Computed values

formula	symmetry	case	method	result
CdSn2F6·6H2O	P-1, #2	-	r2SCAN+rVV10	phonon contribution to the entropy (T = 50 K) 78 J/(mol K); phonon contribution to the entropy (T = 100 K) 186 J/(mol K); phonon contribution to the entropy (T = 200 K) 370 J/(mol K); phonon contribution to the entropy (T = 298 K) 513 J/(mol K); phonon contribution to the entropy (T = 600 K) 826 J/(mol K); phonon contribution to the entropy (T = 1000 K) 1096 J/(mol K)
BaMgAu2Ga2	P-3m1, #164	-	r2SCAN	distance to the convex hull 0.0 meV/atom; E_coh per atom 3.35 eV/atom; D(E_F) 0.37 per eV per atom; unrenormalized Sommerfeld coefficient γ_0 5.28 mJ/(mol K²); density 8.40 g/cc; formation energy with SOC -0.654 eV/atom
La5CoRh	P21/m	-	r2SCAN	distance to the convex hull 62 meV/atom; E_coh per atom 4.50 eV/atom; D(E_F) 0.87 per eV per atom; unrenormalized Sommerfeld coefficient γ_0 14.42 mJ/(mol K²); density 6.39 g/cc
α-NaFeO2-type SrHfN2	R-3m, #166	-	r2SCAN	minimum optical phonon frequency ω_min at the Γ point (imaginary modes negative) 89.88 cm-1; linear CTE α_avg (300 K) 9.657 ×10⁻⁶ K⁻¹; linear thermal expansion coefficient perpendicular to the c axis at 300 K 10.27 ×10⁻⁶ K⁻¹; c-axis coefficient of thermal expansion (CTE) at 300 K 8.430 ×10⁻⁶ K⁻¹; Gruneisen gamma at 300 K 2.064; isobaric heat capacity at 300 K 83.44 J/(mol K)
Zr2Fe2Rh2GaAl	P-4m2, #115	-	r2SCAN	distance to the convex hull 137 meV/atom; E_coh per atom 5.32 eV/atom; D(E_F) 0.38 per eV per atom; unrenormalized Sommerfeld coefficient γ_0 7.12 mJ/(mol K²); density 8.12 g/cc
Ru4CoAl5	P4/mmm	on the lattice of Cu4CoAl5	PBEsol+DMFT	electronic specific heat coefficient C_el/T 19.15 mJ/(mol K²)
LaMnSi	P4/nmm, #129	-	r2SCAN	distance to the convex hull 0.0 meV/atom; E_coh per atom 4.55 eV/atom; D(E_F) 0.32 per eV per atom; unrenormalized Sommerfeld coefficient γ_0 2.28 mJ/(mol K²); density 5.54 g/cc
Lu2Mn3Fe	R-3m	-	PBEsol+DMFT	electronic specific heat coefficient C_el/T 47.916 mJ/(mol K²)
half-Heusler TaCoSn	-	-	PBEsol	minimum optical phonon frequency ω_min at the Γ point (imaginary modes negative) 185.0 cm-1; average high-frequency dielectric constant 21.21; linear CTE α_avg (300 K) 6.596 ×10⁻⁶ K⁻¹; Gruneisen gamma at 300 K 1.594; isobaric heat capacity at 300 K 70.23 J/(mol K); S(298.15 K) 91.98 J/(mol K)
CoAgZn6	P-6m2, #187	-	r2SCAN	distance to the convex hull 66 meV/atom; E_coh per atom 2.05 eV/atom; D(E_F) 0.39 per eV per atom; unrenormalized Sommerfeld coefficient γ_0 7.36 mJ/(mol K²); density 8.40 g/cc
W2Ni21B6	Fm-3m, #225	-	r2SCAN	distance to the convex hull 0.0 meV/atom; E_coh per atom 5.42 eV/atom; D(E_F) 0.53 per eV per atom; unrenormalized Sommerfeld coefficient γ_0 36.2 mJ/(mol K²); density 9.86 g/cc; formation energy with SOC -0.218 eV/atom
Al2TeS4	I4/m, #87	-	r2SCAN	phonon contribution to the entropy (T = 50 K) 19.6 J/(mol K); phonon contribution to the entropy (T = 100 K) 60.9 J/(mol K); phonon contribution to the entropy (T = 200 K) 135.1 J/(mol K); phonon contribution to the entropy (T = 298 K) 191.8 J/(mol K); phonon contribution to the entropy (T = 600 K) 304.5 J/(mol K); phonon contribution to the entropy (T = 1000 K) 391.3 J/(mol K)
YBiIrSe5	P21/m, #11	-	PET-MAD, harmonic, at constant volume, on a structure that the potential relaxed and DFT didn't	MLIP harmonic C_V(298 K) 191.2 J/(mol K)
Hf3Ti5C4S2O2	Pm	-	PBEsol+DMFT	electronic specific heat coefficient C_el/T 11.06 mJ/(mol K²)
Sr5MgAg2	I4/mcm, #140	-	r2SCAN	distance to the convex hull 0.0 meV/atom; E_coh per atom 2.23 eV/atom; D(E_F) 0.70 per eV per atom; unrenormalized Sommerfeld coefficient γ_0 13.28 mJ/(mol K²); density 3.67 g/cc
Ca2Pd6Sn	C2/m, #12	-	r2SCAN	distance to the convex hull 38 meV/atom; E_coh per atom 4.19 eV/atom; D(E_F) 0.28 per eV per atom; unrenormalized Sommerfeld coefficient γ_0 5.94 mJ/(mol K²); density 8.10 g/cc; formation energy with SOC -0.626 eV/atom